Calculated properties

| compound | symmetry | theory | result |
|---|---|---|---|
| ordered Zr₂Ga₀.₅Al₀.₅ | P4/mcc | r2SCAN | number of electrons in occupied 3p states per Al atom 2.4; barycentre of the filled part of the Al 3p band referenced to the Fermi energy -1.89 eV |
| C₂₀H₂₀CuF₆N₄P | I4̄ | r2SCAN+rVV10 | number of electrons in occupied 2p states per N atom 3.2; mean energy of the filled nitrogen 2p states measured from the valence band edge -5.41 eV; number of electrons in occupied 1s states per H atom 0.6; mean energy of the filled hydrogen 1s states measured from the valence band edge -6.81 eV; number of electrons in occupied 3d states per Cu atom 9.6; mean energy of the filled copper 3d states measured from the valence band edge -0.68 eV |